Simulation summary

[DFT (r2SCAN)] Zn₂Ga₆Sn in P4/mmm, No. 123: Drude plasma frequency = 9.47 eV, root-mean-square Fermi velocity = 13.4 ×10⁵ m/s, resistivity–mean free path product (ρλ) = 7.65 ×10⁻¹⁶ Ω m², ωp,min = 8.14 eV, maximum plasma frequency = 10.07 eV, electrical resistivity times electron mean free path (ρ·λ) for transport along the best axis = 6.79 ×10⁻¹⁶ Ω m²
[WC] scheelite-type CaZnF₄: formation enthalpy = -3.4 eV atom⁻¹
[DFT (r2SCAN)] SiCN₂ in Pmn2₁, No. 31: mean electronic dielectric constant ε∞ = 5.136, directionally averaged long-wavelength refractive index = 2.266
[r2SCAN+rVV10] rhombohedral TlSbTe₂(011̄2)/monoclinic VS₄(111̄) interface: interfacial work of separation = 0.31 J/m^2, minimum distance across the interface d_min = 3.10 Å, interface dipole (ID) = 0.01 eV
[DFT (r2SCAN)] LiCa₂PuS₄ in P2/m, No. 10: local magnetic moment on Pu = 4.71 μ_B
[hybrid DFT (HSE06)] cristobalite-type aluminium orthophosphate in I4̄, No. 82, -3% biaxial strain parallel to (001), zero out-of-plane strain: computed band gap = 7.8 eV [experimental value: unstrained AlPO4 (phase not stated): optical gap 8.1 eV]
[DFT (r2SCAN)] NaSr3RuO6 in R-3c: basal-plane hole effective mass = 5.7 mₑ, hole mass parallel to the c-axis = 12 mₑ
[DFT (r2SCAN)] CuMg₂V₂O₈ in P2₁/c, No. 14 (remark: without LO-TO splitting): highest-frequency Γ mode without LO–TO splitting = 921 cm-1